First-principles data

r2SCAN+rVV10 run on AuCs2N3 (space group P4/mbm, tetragonal) finished: magnetization M = 0.00 μB/atom
r2SCAN+D4 run on FeOCl-type hafnium nitride chloride finished: magnetization M = 0.00 μB/atom
r2SCAN+rVV10 run on Sn3Ho4S12 (space group R3c, rhombohedral) (remark: 4f moments left out) finished: magnetization M = 0.00 μB/atom
GGA-PBEsol run on AlRuTi (space group I4mm, tetragonal) finished: magnetization M = 0.22 μB/atom
r2SCAN+rVV10 run on GeBrCl (space group Pnma) finished: magnetization M = 0.00 μB/atom
HSE06 hybrid DFT run on CuAlSi2As4 (space group Pc) finished: magnetization M = 0.00 μB/atom
r2SCAN meta-GGA run on Ga7Na4N6 (space group P3m1, trigonal) finished: magnetization M = 0.00 μB/atom
r2SCAN+rVV10 run on Si2H2Te (space group Cmcm, orthorhombic) finished: magnetization M = 0.00 μB/atom
r2SCAN+rVV10 run on SrS7O22 (space group P1, triclinic) finished: magnetization M = 0.00 μB/atom
GGA-PBEsol run on NiFe (space group R-3m), (11-20) surface, 6.2 Å film finished: magnetization M = 1.73 μB/atom
r2SCAN meta-GGA run on VLi3S4 (space group Pmn21, orthorhombic) finished: magnetization M = 0.00 μB/atom
r2SCAN meta-GGA run on NbZrP (space group P-62m, hexagonal) finished: magnetization M = 0.00 μB/atom
r2SCAN meta-GGA run on SnBeNa2S4 (space group I-4, tetragonal) finished: magnetization M = 0.00 μB/atom
r2SCAN+rVV10 run on Cu2Ca5O4Cl6 (space group I4/mmm, tetragonal) finished: magnetization M = 0.00 μB/atom
r2SCAN+D4 run on LaAgI4O12 (space group Cc, monoclinic) finished: magnetization M = 0.00 μB/atom
r2SCAN+U run on AgMnS2O8 (space group C2/m, monoclinic) finished: magnetization M = 0.33 μB/atom
PBE0 run on Sr3SmZr4F25 (space group Cm) (remark: 4f moments left out) finished: magnetization M = 0.00 μB/atom
r2SCAN+rVV10 run on CsMnBi (space group P4/nmm) finished: magnetization M = 0.00 μB/atom
r2SCAN+U run on Cr2Lu3F15 (space group R-3m, rhombohedral) (remark: the magnetic order is undecided) finished: magnetization M = 0.00 μB/atom
r2SCAN meta-GGA run on NiBa2TeO6 (space group R-3m, rhombohedral) finished: magnetization M = 0.00 μB/atom
r2SCAN+D4 run on NbZrS6 (space group Pm, monoclinic) finished: magnetization M = 0.00 μB/atom
GGA-PBE run on Zr2PuSi2Te2 (space group I4/mmm, tetragonal) finished: magnetization M = 0.89 μB/atom
rev-vdW-DF2 run on Sb4Te3 (space group R-3m, rhombohedral) finished: magnetization M = 0.00 μB/atom
GGA-PBEsol run on LaTi2O5F (space group P1) finished: magnetization M = 0.00 μB/atom